NbIn$_{2}$SbO$_{8}$ (P2); GGA-PBEsol; mean electron effective mass: 0.37 m_e
CdZnTe$_{2}$(001) [zincblende (100)]/Sr$_{3}$Ti$_{2}$O$_{7}$(001); r2SCAN+rVV10; work of separation: 0.76 J/m²; shortest distance across: 1.92 Å; interface dipole: 2.52 eV
lanthanum nickel germanide (La$_{3}$Ni$_{4}$Ge$_{4}$) (Immm); r²SCAN; interband ε2 (3 eV): 11; interband ε2 (5 eV): 9.2
barium indium germanide (Ba$_{4}$InGe$_{3}$) (Pmm2); r²SCAN; states at the Fermi level per eV per atom of its element (Ba 5d): 0.35; states at the Fermi level per eV per atom of its element (In 5s): 0.014; states at the Fermi level per eV per atom of its element (In 5p): 0.79; states at the Fermi level per eV per atom of its element (Ge 4s): 0.014; states at the Fermi level per eV per atom of its element (Ge 4p): 0.13
SrCo$_{2}$P$_{2}$O$_{8}$ (P-1); r2SCAN+U; rms displacement at 298 K (P, a): 0.080 Å; rms displacement at 298 K (P, b): 0.085 Å; rms displacement at 298 K (P, c): 0.082 Å; rms displacement at 298 K (O, a): 0.108 Å; rms displacement at 298 K (O, b): 0.109 Å; rms displacement at 298 K (O, c): 0.108 Å
Y-Pt-Ag-In compound Y$_{3}$Pt$_{2}$AgIn$_{3}$ (P-62m); r²SCAN; states at the Fermi level per eV per atom of its element (Y 4d): 0.61; states at the Fermi level per eV per atom of its element (Pt 5d): 0.15; states at the Fermi level per eV per atom of its element (Ag 4d): 0.038; states at the Fermi level per eV per atom of its element (In 5s): 0.027; states at the Fermi level per eV per atom of its element (In 5p): 0.40
sodium thallium neptunium chloride (NaTlNpCl$_{5}$) (C2/c); r2SCAN+U; energy above hull: 81 meV/atom; density: 4.03 g/cm³
V$_{1.25}$Cr$_{3.75}$Si$_{3}$ (I4/mcm), randomly mixed alloy; r²SCAN; mean sizes of spin moments in atomic spheres (Cr): 1.67 μB; mean sizes of spin moments in atomic spheres (V): 0.56 μB
GaAg$_{2}$BS$_{4}$ (I-4), sulfur on the boron site, at the defect's most favorable μ limit; r2SCAN with HSE06 band edges; formation energy with Fermi level at valence band top (charge +2): 2.76 eV; formation energy with Fermi level at valence band top (charge +1): 2.35 eV; formation energy with Fermi level at valence band top (charge 0): 3.05 eV; formation energy with Fermi level at valence band top (charge -1): 4.05 eV; formation energy with Fermi level at valence band top (charge -2): 5.95 eV; formation energy with Fermi level at valence band top (charge -3): 8.07 eV
NiPtSi2 (P21/m), Si 2p core level, reference: silicon, in space group 227; r²SCAN; binding energy from the Fermi level: 99.70 eV; binding energy shift: 0.91 eV; initial state part of the shift: 1.28 eV; screening part of the shift: -0.37 eV
Ba2Ge3 (Cmcm); r²SCAN; wavelength (dip in reflectance): 630 nm; reflectance (dip in reflectance): 35 %
Ag$_{2}$SiTe$_{3}$ (Imm2), +0.75% uniaxial strain parallel to [100]; GGA-PBEsol; energy relative to the unstrained cell: 0.185 meV/atom; uniaxial stress, positive in tension: 0.282 GPa
ordered AlAs$_{0.5}$Sb$_{0.5}$ (I-42d), +2.4% isotropic strain within the (001) plane; r²SCAN; lowest optical phonon at the zone centre (negative if imaginary): 86.97 cm⁻¹; mean lattice thermal conductivity at 300 K: 39.32 W/(m K); lattice thermal conductivity across the c axis at 300 K: 40.92 W/(m K); lattice thermal conductivity along the c axis at 300 K: 36.10 W/(m K); mean lattice thermal conductivity at 300 K with a single isotope of each element: 40.46 W/(m K)
La-Ir-Al compound La$_{2}$Ir$_{2}$Al (C2/c); r²SCAN; quadrupole coupling size (Al): 7.53 MHz; highest NQR line (Al): 2.18 MHz
amorphous La68Si23Hf9 oxide; r²SCAN (remark: a learned potential made the glass); static dielectric constant: 19.237
P213 ZrOS(100) on P63/mmc WSe2(0001), fit 2; r2SCAN+rVV10 with HSE06 band edges; valence offset (film less substrate): 0.279 eV; conduction offset (film less substrate): 2.35 eV
C7H5NO3S (P21/c); HSE; calculated least direct gap: 4.67 eV; calculated band gap with spin-orbit coupling: 4.61 eV
lithium copper gallium selenide (LiCuGa$_{2}$Se$_{4}$) (I-42m), in the LiCuAl$_{2}$Se$_{4}$ lattice; sX-LDA; calculated band gap: 1.77 eV
K2U3Te4O18 (P-1); r²SCAN; electrons per atom (filled shells, Te 5s): 1.4; band centre from the valence band top (filled shells, Te 5s): -8.00 eV; electrons per atom (filled shells, Te 5p): 1.9; band centre from the valence band top (filled shells, Te 5p): -4.18 eV; electrons per atom (filled shells, O 2p): 4.7; band centre from the valence band top (filled shells, O 2p): -2.44 eV
KNbO3 (Pm-3m); r2SCAN+D4; calculated band gap: 1.96 eV
Hf-Co-Sn compound Hf$_{6}$CoSn$_{2}$ (P-62m); r²SCAN; interband ε2 (0.5 eV): 39; interband ε2 (0.75 eV): 25; interband ε2 (1 eV): 20; interband ε2 (1.25 eV): 22; interband ε2 (1.5 eV): 23; interband ε2 (2 eV): 18
Sr2Cu3AuSb4 (P-4m2); r²SCAN; absorption of a small sphere in water (400 to 700 nm): 13 μm²/μm³; absorption of a small sphere in water (700 to 1350 nm): 9.3 μm²/μm³
AlSiS (R-3m); r2SCAN+rVV10; shear modulus: 26.6 GPa; Young's modulus: 66.3 GPa; Poisson ratio: 0.25; density: 2.25 g/cm³; hydrostatic bulk modulus: 36.4 GPa; universal anisotropy index: 2.6
C$_{2}$H$_{12}$F$_{6}$N$_{6}$Zr (P-1); r2SCAN+rVV10; nearest neighbours (N–H): 1.01 Å; nearest neighbours (C–N): 1.33 Å; nearest neighbours (H–F): 1.79 Å; nearest neighbours (Zr–F): 2.01 Å